Simulation summary

crystal & symmetry & case & theory & remark & result \\
\hline
Ca₂La₃Rh₂ & C2/m & - & r²SCAN & - & L* 76; CIE 1976 a* coordinate 3; colour coordinate b* 3; C*_ab 4 \\
Tl₂CaHgF₆ & P1̄ & - & r²SCAN & - & 6s-projected electron count per Tl site in the occupied bands 1.9; DOS-weighted average of E − E_VBM over occupied Tl 6s states -1.94 eV; 6p-projected electron count per Tl site in the occupied bands 0.4; DOS-weighted average of E − E_VBM over occupied Tl 6p states -2.61 eV; 5d-projected electron count per Hg site in the occupied bands 9.9; DOS-weighted average of E − E_VBM over occupied Hg 5d states -3.86 eV \\
NiTa₈Se₈ & Pnma & - & r²SCAN & - & volume magnetization μ_0M 0.008 T; Fermi-level spin polarization 6 % \\
SnO₂ glass & - & Clᵢ center & HSE06 & this method failed its lab check; a learned potential made the glass; often metastable & standard deviation of the (+1/0) trap level above E_V among sites 0.30 eV \\
Sb-Ge-Te-Se glass (25 at.% Ge, 16 at.% Te and 14 at.% Se, balance Sb) & - & - & r2SCAN with HSE06's shift & a learned potential made the glass; this method failed a lab check: Tauc gap, between like materials & calculated band gap energy by the Tauc method 0.351 eV \\
C₁₄H₁₄N₄O₇ & P2₁ & - & r2SCAN+rVV10 & - & E_hull 372 meV atom⁻¹; cohesive energy of the solid 4.85 eV atom⁻¹; mass density 1.58 g/cm³ \\
Cs3Ho2Br9 & R-3c & at 300 K & r2SCAN+rVV10 & - & lattice thermal conductivity κ_L of an individual 100 nm crystallite along the a axis 0.27 W m⁻¹ K⁻¹; lattice thermal conductivity along the b axis within a single 100 nm grain 0.27 W m⁻¹ K⁻¹; κ_L ∥ c (within one 100 nm grain) 0.33 W m⁻¹ K⁻¹ \\
Pm-3m LaAlO3(110) on R-3 MnTiO3(10-14) & - & - & r2SCAN+rVV10 & - & work of separation 1.91 J/m2; shortest distance across the interface 1.92 Å; interface dipole -0.35 eV \\